Simulation summary

| compound | symmetry | functional | total magnetic moment [μB per formula unit] |
|---|---|---|---|
| ZnAl2TaS6 | Cm, #8 | r²SCAN+rVV10 | 0.07 |